DFT results

- NbSnSe2 (space group P-6m2): MACE-MPA-0 (machine-learned potential) cell volume V (Z = 1) 97.29 Å³, volume per atom 24.32 Å³
- GaS (space group F$\bar{4}$3m): vdW-DF-cx cell volume V 205.3 Å³, number of atoms in the cell 8, volume per atom 25.67 Å³
- La$_{3}$STe$_{2}$ (space group P$\bar{3}$m1): LDA cell volume V (6 atoms) 174.3 Å³
- BiGdS$_{3}$ (space group R3c): r2SCAN cell volume V (hexagonal axes) 808.2 Å³, number of formula units Z 6
- Fe$_{6}$O(PO$_{4}$)$_{4}$(OH)$_{2}$·H$_{2}$O (space group C2): r²SCAN+U cell volume V 720.1 Å³, number of formula units Z 2
- GdAgGe (space group P-62m): PBE cell volume V 193.1 Å³, number of atoms in the cell 9
- Cs2ReCl6 (space group Fm-3m): HSE06 cell volume V 1164 Å³, number of formula units Z 4, volume per atom 32.33 Å³
- AlAsGa$_{3}$N$_{3}$ (space group P3m1): HSE06 cell volume V (Z = 1) 109.2 Å³, volume per atom 13.65 Å³
- AuBa$_{6}$NiPd$_{2}$ (space group R3): r2SCAN cell volume V (hexagonal axes, Z = 3) 1205 Å³
- Au$_{3}$K$_{6}$S$_{2}$ (space group Immm): r2SCAN cell volume V (Z = 2) 683.1 Å³
- Na2VF6 (space group P-31m): r²SCAN+U cell volume V (9 atoms) 113.0 Å³
- tetragonal AgInSe$_{2}$: HSE06 cell volume V 452.5 Å³, number of formula units Z 4
- Cs$_{2}$I$_{6}$Po (space group Fm$\bar{3}$m): PBEsol cell volume V (Z = 4) 1608 Å³
- BaSr2CaS4 (space group P2/m): r²SCAN+D3(BJ)-ATM cell volume V 220.5 Å³, number of atoms in the cell 8
- Ru2B3C (space group Fmm2): MACE-MPA-0 (machine-learned potential) cell volume V (48 atoms) 419.6 Å³
- CuMnSeI (space group P4/nmm): PBE cell volume V (Z = 2) 230.5 Å³
- AlGa$_{6}$InN$_{8}$ (space group Cm): PBEsol cell volume V 375.3 Å³, number of formula units Z 2, volume per atom 11.73 Å³
- BaS$_{3}$Ti (space group Pm$\bar{3}$m): TM cell volume V (Z = 1) 110.2 Å³, volume per atom 22.03 Å³
- W2V2S2Te5Se (space group Cm): rev-vdW-DF2 cell volume V 551.2 Å³, number of formula units Z 2, volume per atom 22.97 Å³
- Co$_{2}$Mn (space group I4/mcm): PBEsol cell volume V (12 atoms) 129.2 Å³
- rock-salt BrRb (space group Fm$\bar{3}$m): PBEsol cell volume V (Z = 4) 321.1 Å³
- In7GaSe5S3 (space group P3m1): rVV10 cell volume V 462.3 Å³, number of atoms in the cell 16
- MgTe2 (space group Pnnm): PET-OMAD-S (machine-learned potential) cell volume V (6 atoms) 177.1 Å³
- Al$_{3}$AsP$_{2}$ (space group Pmn2$_{1}$): PET-OMAD-S (machine-learned potential) cell volume V (Z = 2) 254.7 Å³, volume per atom 21.23 Å³